DFT results

Compound	Space group	Case	Functional	c-axis lattice thermal conductivity at 300 K from the Boltzmann transport equation with r2SCAN+U [W m⁻¹ K⁻¹]
Ra2CaWO6	Fm-3m	temperature: 300	r²SCAN+U	3.78